{"formula": "trigonal InRbSb", "sg": "P-3m1, no. 164", "xc": "r²SCAN+rVV10", "cell volume V (Z = 2) [Å³]": 268.6}
{"formula": "c-ZrO2", "xc": "r²SCANh", "conventional cell volume [Å³]": 130.9, "number of formula units Z": 4}
{"formula": "cubic AuCaLiGe", "sg": "F-43m, no. 216", "xc": "r2SCAN meta-GGA", "volume of the conventional unit cell (16 atoms) [Å³]": 318.6}
{"formula": "Co2Ge", "sg": "Pnma", "xc": "DFT (PBE)", "cell volume V (12 atoms) [Å³]": 139.4}